Computed values

At the r2SCAN level, Pt$_{4}$Rh$_{5}$ (I4/mmm) shows a bulk modulus of 279 GPa.
At the r2SCAN level, H$_{9}$Na$_{2}$Tc (P$\bar{6}$2m) shows a hole mass (in the ab plane) of 8.2 m_e and a hole mass (along c) of 1.8 m_e.
According to r2SCAN with HSE06 band edges, bismite (bismuth(III) oxide) has a p type limit above valence band of 0.86 eV and a n type limit below conduction band of 0.77 eV.
According to r2SCAN, IrNb$_{14}$Pt (Cmmm) has a permittivity at 633 nm (ε1) of -11 and a permittivity at 633 nm (ε2) of 27.